HSE06 predicts that Br2 Cl2 I2 Rb2 Te1 (C2/m) (-4.5% uniaxial strain along [010]) has a calculated band gap Eg of 2.49 eV.

HSE06 predicts that Ba2 O12 Pt3 Sb1 (R-3m) has a calculated band gap Eg of 0.00 eV.